Computed values

formula	symmetry	theory	result
Pt5Mn	Cmmm	r2SCAN meta-GGA	volume of the conventional unit cell (Z = 2) 181.2 Å³
Y2Sc3N5	C2/m	MACE-MPA-0 (machine-learned potential)	unit-cell volume (20 atoms) 257.8 Å³
Hf3Sc2YN6	C2/m	PET-OMAD-S (machine-learned potential)	cell volume 281.2 Å³; number of formula units Z 2; volume per atom 11.72 Å³
AlCu2Ag	P4/mmm	DFT (PBEsol)	volume of the conventional unit cell 53.79 Å³; number of atoms in the cell 4
CoRuIrMgC	Pmmm	DFT (PBEsol)	volume of the unit cell (Z = 1) 60.70 Å³
ReP2	Pnnm	DFT (PBE)	conventional cell volume (Z = 2) 92.28 Å³
V6CN5	P2/m	DFT (PBEsol)	conventional cell volume 102.0 Å³; number of formula units Z 1; volume per atom 8.498 Å³
Cd2Pb2S3Te	Amm2	AM05	unit cell volume 482.8 Å³; number of atoms in the cell 16
AgZnAlTe3	Cm	DFT (PBEsol)	unit-cell volume (12 atoms) 351.2 Å³
HgZnSe2	I-42d	r²SCAN+rVV10	unit cell volume 406.7 Å³; number of formula units Z 4
cadmium telluride	P-3m1	HSE06+D3(BJ)	cell volume (4 atoms) 126.7 Å³
In2Si2O7	C2/m	DFT-LDA	conventional cell volume 258.4 Å³; number of formula units Z 2; volume per atom 11.75 Å³
Th3P4-type Pa3As4	-	r2SCAN meta-GGA	volume of the unit cell 636.2 Å³; number of atoms in the cell 28; volume per atom 22.72 Å³
HgAgCaNaAs2	P21/m	DFT (PBEsol)	conventional cell volume (Z = 2) 259.4 Å³
Ni6BiSb	Cmmm	r2SCAN meta-GGA	conventional cell volume (16 atoms) 208.8 Å³
YBaSe2Cl	P4/mmm	DFT-LDA	unit-cell volume 147.9 Å³; number of formula units Z 1
UBa2P2O10	C2/m	HISS	volume of the conventional unit cell (Z = 2) 469.9 Å³; volume per atom 15.66 Å³
dysprosium chromite	Pnma	r²SCAN+U	conventional cell volume (Z = 4) 218.2 Å³
InHf48Mg15N16	Fmm2	r2SCAN meta-GGA	volume of the conventional unit cell (Z = 4) 5680 Å³
Sn5GeAs6	Cm	r²SCAN+D3(BJ)	conventional cell volume (24 atoms) 652.3 Å³
rhombohedral barium titanate	-	DFT (PBEsol)	unit cell volume (hexagonal axes, Z = 3) 190.4 Å³; volume per atom 12.69 Å³
TaZr2Si9C12	P31m	SevenNet-l3i5 (machine-learned potential)	cell volume 283.4 Å³; number of formula units Z 1
Co4Sr3Si4	I-43m	DFT (PBE)	cell volume V (Z = 2) 395.1 Å³
Al2PCl2Br	P2/m	PBE+D3(BJ)	unit cell volume 316.2 Å³; number of formula units Z 2